## melt-quenched amorphous Zn$_{0.55}$Sn$_{0.3}$In$_{0.15}$O$_{1.38}$
r²SCAN+rVV10 results
remark: a learned potential made the glass
phonon contribution to the entropy at room temperature: 2.67 k_B per atom
energy of zero-point motion: 61.7 meV per atom

## Ti7AgAl24 [P4/mmm]
r²SCAN, harmonic, at constant volume results
C$_{v}$ (r2SCAN, harmonic, T = 298 K): 698 J/(mol K)